r2SCAN gives malayaite (CaSnSiO<sub>5</sub>) a cell volume of 392.0 Å³ and a number of atoms in the cell of 32.
r²SCAN+rVV10 predicts that monoclinic Hf<sub>2</sub>ZrTiTe<sub>8</sub> [C2/m] has a unit-cell volume of 719.9 Å³ and a number of formula units Z of 2.
HSE06 predicts that tetragonal MgCo [P4/mmm] has a unit cell volume of 32.11 Å³, a number of formula units Z of 1 and a volume per atom of 16.06 Å³.
r2SCAN predicts that cubic Zr<sub>6</sub>ZnBi [Pm-3] has a unit cell volume of 175.8 Å³ and a number of formula units Z of 1.
HSE06 predicts that rhombohedral V<sub>3</sub>Mo<sub>3</sub>Sn<sub>2</sub> [R-3] has a unit cell volume (hexagonal axes, Z = 6) of 742.2 Å³.
PET-OMat-S (machine-learned potential) gives Mg2Hf2SbAs [Cmcm] a volume of the conventional unit cell of 525.1 Å³ and a number of formula units Z of 4.
OFR2 gives orthorhombic Y<sub>2</sub>Ni<sub>2</sub>Ga [Immm] a conventional cell volume (Z = 2) of 179.5 Å³.
rigid-ion Morse (force field) predicts that orthorhombic BaCaZr<sub>2</sub>O<sub>6</sub> [Cmmm] has a cell volume of 283.9 Å³ and a number of formula units Z of 2.
PBE+D3 predicts that cubic ordered Na<sub>0.25</sub>Li<sub>0.75</sub>I [Pm-3m] has a unit cell volume of 226.0 Å³ and a number of atoms in the cell of 8.
PET-MAD-S 1.6+D3(BJ) (machine-learned potential) predicts that rhombohedral Zn<sub>7</sub>S<sub>2</sub>Se<sub>3</sub>Te<sub>2</sub> [R3m] has a cell volume (hexagonal axes) of 965.0 Å³ and a number of atoms in the cell of 42.
r2SCAN predicts that tetragonal Ti<sub>3</sub>Ta<sub>22</sub>Hg<sub>5</sub> [P4] has a unit cell volume (60 atoms) of 1103 Å³ and a volume per atom of 18.38 Å³.
PBE gives monoclinic Sc<sub>3</sub>AlO<sub>6</sub> [Cm] a volume of the unit cell (20 atoms) of 231.2 Å³ and a volume per atom of 11.56 Å³.
WC gives LaH2F [P6/mmm] a unit-cell volume (4 atoms) of 68.55 Å³.
r²SCAN+rVV10 gives CsCuTiSeS2 [C2221] a volume of the unit cell of 638.2 Å³ and a number of formula units Z of 4.
PBEsol+D3(BJ) gives cubic MgCd<sub>3</sub>S<sub>4</sub> [P-43m] a volume of the unit cell of 190.9 Å³ and a number of formula units Z of 1.
PET-OMat-S (machine-learned potential) predicts that FeCo8Ni [P3m1] has a unit cell volume of 107.9 Å³ and a number of atoms in the cell of 10.
PBEsol gives trigonal Zn<sub>3</sub>SeTe<sub>2</sub> [P3m1] a unit-cell volume of 155.7 Å³ and a number of atoms in the cell of 6.
MACE-MPA-0 (machine-learned potential) gives Ca2HfSnO6 [I4/m] a unit cell volume of 262.0 Å³, a number of formula units Z of 2 and a volume per atom of 13.10 Å³.
MS1 predicts that trigonal MgCdS<sub>2</sub> [P3m1] has a unit cell volume of 97.11 Å³ and a number of formula units Z of 1.
PBEsol predicts that Au5Ag6Cu [Immm] has a unit cell volume of 392.9 Å³ and a number of atoms in the cell of 24.
r2SCAN predicts that rhombohedral LiMo<sub>4</sub>N<sub>5</sub> [R3m] has a unit cell volume (hexagonal axes) of 294.9 Å³ and a number of atoms in the cell of 30.
r²SCAN+U+rVV10 gives triclinic MoBr<sub>2</sub>Cl<sub>3</sub> [P-1] a unit cell volume (12 atoms) of 320.2 Å³.
PET-OMAD-S (machine-learned potential) predicts that TiNbMo2 [Imm2] has a unit cell volume of 127.1 Å³, a number of atoms in the cell of 8 and a volume per atom of 15.88 Å³.
PBEsol predicts that tetragonal AuZn<sub>2</sub>Pb [P4/mmm] has a conventional cell volume (4 atoms) of 77.17 Å³.
PBE+D3(BJ) gives monoclinic YCl<sub>3</sub> [C2/m] a volume of the conventional unit cell (16 atoms) of 483.7 Å³.
r2SCAN gives cubic Lu<sub>2</sub>MgO<sub>4</sub> [Fd-3m] a cell volume V (56 atoms) of 756.6 Å³.
PBEsol predicts that orthorhombic Ca<sub>3</sub>SiO [Imma] has a unit-cell volume of 406.4 Å³, a number of atoms in the cell of 20 and a volume per atom of 20.32 Å³.
r2SCAN predicts that rhombohedral Sc<sub>3</sub>InO<sub>6</sub> [R-3] has a unit cell volume (hexagonal axes, 60 atoms) of 736.8 Å³.
r2SCAN gives monoclinic Cu<sub>3</sub>Si<sub>5</sub>P<sub>8</sub> [C2] a unit cell volume (Z = 2) of 568.6 Å³ and a volume per atom of 17.77 Å³.
LDA gives cubic InBr [Fm-3m] a unit cell volume of 262.2 Å³ and a number of atoms in the cell of 8.
r2SCAN gives rhombohedral Gd<sub>3</sub>O<sub>4</sub>Cl [R-3m] a volume of the unit cell (hexagonal axes) of 397.2 Å³ and a number of atoms in the cell of 24.
PBEsol gives hexagonal MoTaAlC [P-6m2] a conventional cell volume (Z = 2) of 109.0 Å³.